First-principles data

Task: estimate the LDA+U result for NdGeSi [Cmcm].
Answer: total magnetic moment per atom 1.0 μB per atom

Task: estimate the DFT-HSE06 result for full-Heusler Sr2AuBi.
Answer: unit cell dimension a 7.989 angstrom, density 7.571 g cm⁻³, average nearest-neighbor distance ⟨d_NN⟩ 3.459 angstrom and shortest interatomic distance 3.459 angstrom

Q: What does DFT-r2SCAN give for Ba2Zn(BO3)2 [R-3m] (remark: without LO-TO splitting)?
A: The ω_max(Γ) is 1209 cm^-1.

Task: estimate the DFT-PBEsol result for Sc3TiNi3Pd [C2/c].
Answer: mean interatomic distance between palladium and its 14 nearest neighbouring atoms 2.896 angstrom and mean interatomic distance between nickel and its 14 nearest neighbouring atoms 2.892 angstrom